Computed values

monolayer MoSe2 stacked on monolayer WSSe was studied in r²SCAN+rVV10 with HSE06 band edges, where its conduction band lineup (top layer measured from the bottom layer) equals -0.494 eV.